Calculated properties

Calculations on tetragonal FeCoPd6 [P4/mmm] with MACE-MPA-0 (machine-learned potential) yield a unit cell volume (Z = 1) of 117.6 Å³ and a volume per atom of 14.70 Å³.
With PET-OMat-S (machine-learned potential), we obtain for monoclinic AlB3N4 [Pm] a volume of the conventional unit cell (Z = 1) of 61.60 Å³.
Calculations on cubic La2ScRuO6 [Fm-3m] with MACE-MPA-0 (machine-learned potential) yield a unit cell volume of 520.9 Å³ and a number of formula units Z of 4.
Calculations on CsCdBiBr6 [P312] with TM yield a unit cell volume of 368.3 Å³ and a number of formula units Z of 1.
With r2SCAN+rVV10, we obtain for rhombohedral Sr8AsP3I4 [R-3m] a cell volume V (hexagonal axes, 48 atoms) of 1654 Å³.
With PET-MAD-S 1.6 (machine-learned potential), we obtain for trigonal ordered MgSe0.5Te0.5 [P3m1] a volume of the unit cell of 119.5 Å³ and a number of atoms in the cell of 4.
With r2SCAN+D3(BJ), we obtain for AlPSnS [P3m1] a unit-cell volume of 97.00 Å³ and a number of atoms in the cell of 4.
Calculations on Cs2KIrF6 [Fm-3m] with r2SCAN meta-GGA yield a unit cell volume of 753.6 Å³ and a number of atoms in the cell of 40.
With r2SCAN+rVV10, we obtain for trigonal MnSnTaS6 [P3m1] a cell volume V (9 atoms) of 182.8 Å³.
Calculations on HfZr2VN4 [P-6m2] with r2SCAN+SOC yield a cell volume V (Z = 1) of 88.60 Å³ and a volume per atom of 11.07 Å³.
With r2SCAN meta-GGA, we obtain for triclinic Tl3Sc5O12 [P1] a cell volume V (Z = 2) of 519.6 Å³.
Calculations on LaNi2ZnSi [I4mm] with PET-OMat-S (machine-learned potential) yield a unit cell volume (Z = 2) of 169.9 Å³.